First-principles data

MgSnO3 (R3c); hybrid DFT (HSE06); HSE06 Fermi surface complexity factor for electrons: 1; HSE06 electron effective mass along the lightest direction: 0.32 m₀; HSE06 electron effective mass along the heaviest direction: 0.33 m₀; assured n-type complexity factor calculated with the HSE06 hybrid functional: 1; assured electron density-of-states effective mass (HSE06): 0.32 m₀; HSE06 minimum same-k energy spacing from the lowest conduction band to the next near the conduction band minimum (up to 5 eV): 4.05 eV